{"formula": "orthorhombic BaLa₂O₄", "sg": "Pnma", "xc": "HSE06", "volume of the unit cell [Å³]": 500.6, "number of atoms in the cell": 28}
{"formula": "hexagonal sodium yttrium oxide", "sg": "P6₃/mmc", "xc": "PBE", "volume of the unit cell [Å³]": 114.9, "number of formula units Z": 2}